First-principles data

| Crystal | Symmetry | Method | Result |
|---|---|---|---|
| orthorhombic CoLiO9P3 | P2_12_12_1 | r2SCAN+U | formation energy relative to the convex hull 0.0 meV/atom; mass density 3.26 g/cm3 |
| monoclinic F5PbYb | C2/c | r2SCAN | formation energy relative to the convex hull 0.0 meV/atom; cohesive energy (E_coh) 4.79 eV/atom; mass density 8.22 g/cm3; formation energy per atom including spin-orbit coupling -3.433 eV/atom |
| orthorhombic BaPdTe3Th | Cmcm | r2SCAN+rVV10 | formation energy relative to the convex hull 0.0 meV/atom; cohesive energy (E_coh) 4.92 eV/atom; mass density 7.48 g/cm3; formation energy per atom including spin-orbit coupling -1.486 eV/atom |
| cubic CaHfO6SnSr | F-43m | r2SCAN | formation energy relative to the convex hull 96 meV/atom; cohesive energy (E_coh) 6.04 eV/atom; mass density 6.42 g/cm3; formation energy per atom including spin-orbit coupling -2.981 eV/atom |
| monoclinic LiO6RbV2 | C2/c | r2SCAN | formation energy relative to the convex hull 34 meV/atom; cohesive energy (E_coh) 5.39 eV/atom; mass density 2.99 g/cm3 |
| triclinic Li6O7Ti2 | P-1 | r2SCAN | formation energy relative to the convex hull 0.0 meV/atom; cohesive energy (E_coh) 5.28 eV/atom; mass density 3.01 g/cm3 |
| trigonal CuO6SrTe | P312 | r2SCAN | formation energy relative to the convex hull 69 meV/atom; cohesive energy (E_coh) 4.19 eV/atom; mass density 5.10 g/cm3; formation energy per atom including spin-orbit coupling -1.407 eV/atom |
| C18H12N2S2 | C2 | r2SCAN+rVV10 | formation energy relative to the convex hull 232 meV/atom; cohesive energy (E_coh) 5.30 eV/atom; mass density 1.46 g/cm3 |